DFT results

formula  symmetry  system  method  work function [eV]  lab value
(0001)-oriented Cs2Pt3CdTl4 surface  P6/mmm, hexagonal  -  r²SCAN  1.2  -
HfZr2N3  Pmmn  (010) surface, 4.6 Å film  r²SCAN  2.6  -
Dy  Im-3m  (100) surface  r²SCAN  2.8  Dy (A3 (hcp), P63/mmc): work function 3.09 eV (thermionic)
HfNbSe4  -  sheet, +1% uniaxial strain in its plane, at right angles to a shortest lattice vector, other dimensions held  WC  5.1  -
(001)-oriented Hf2GaSb3 surface  P-4m2, tetragonal  -  r2SCAN+rVV10  4.9  -
(0001)-oriented LaPdBi surface  P63/mmc, hexagonal  -  r2SCAN+rVV10  2.1  -
(10-10)-oriented NiAs-type SnCu surface  -  3.6 Å film  PBEsol  4.3  -
(110)-oriented B1 zirconium nitride surface  -  9.8 Å film  PBE  2.8  ZrN (Fm-3m): work function 3.9 eV